Task: estimate the HISS result for GeSi5C6 (Pmm2).
Answer: calculated smallest direct gap 2.686 eV

Q: What does HSE06 give for γ-trigermanium tetranitride (Fd-3m) (+2% uniaxial strain along [001])?
A: The calculated smallest direct gap is 3.335 eV, the energy relative to the unstrained cell is 3.754 meV/atom and the uniaxial stress, positive in tension is 6.120 GPa.

Task: estimate the HSE06 result for In3Ga2BN6 (P3m1).
Answer: calculated smallest direct gap 0.862 eV

Q: What does DD-r²SCANH give for C18H14O2Se2 (P-1) (-1.5% biaxial strain in the (010) plane) (remark: doubtful: the k-mesh, or the interpolation on it, may be too coarse)?
A: The calculated smallest direct gap is 1.548 eV.

Task: estimate the DD-r²SCANH result for BeMgCd2Te4 (P-42m) (+1.6% biaxial strain in the (001) plane, other dimensions held).
Answer: calculated smallest direct gap 2.614 eV

Task: estimate the GW (G0W0@PBEsol) result for Sr2TlInBr5Cl (P1).
Answer: calculated smallest direct gap 5.423 eV

Q: What does r2SCAN give for a mercury(II) selenide(110) slab (Pmn21) (7.8 Å film)?
A: The calculated smallest direct gap is 1.068 eV.
As measured, bulk HgSe (F-43m) has a band gap of 0.0 eV (zero-gap material).

Task: estimate the PBEsol result for RbZnP (P-6m2).
Answer: calculated smallest direct gap 0.771 eV

Q: What does SCAN give for a two-dimensional crystal of HfSn2S6 (+1.2% biaxial strain in its plane)?
A: The calculated smallest direct gap is 1.746 eV.

Task: estimate the HSE06 result for AcBr2I (Cmcm).
Answer: calculated smallest direct gap 3.917 eV and hole mass (harmonic mean over directions) 0.816 m_e

Q: What does DD-r²SCANH give for Mg2ScNbO6 (Fm-3m)?
A: The calculated smallest direct gap is 3.197 eV.

Task: estimate the RS-DDH result for KCN (R3m).
Answer: calculated smallest direct gap 9.580 eV

Q: What does HSE06 give for SrZn2As2 (I4/mmm)?
A: The calculated smallest direct gap is 1.169 eV.

Q: What does WC give for a BaCuBi(110) slab (I41md) (10.0 Å film)?
A: The calculated smallest direct gap is 0.409 eV.

Q: What does mTASK give for dibarium silicate (I4/mmm)?
A: The calculated smallest direct gap is 5.434 eV.

Q: What does vdW-DF-cx give for zinc monoxide (P3m1)?
A: The calculated smallest direct gap is 0.883 eV.
In the lab, ZnO (wurtzite, P63mc) shows a band gap of 3.37 eV (bulk).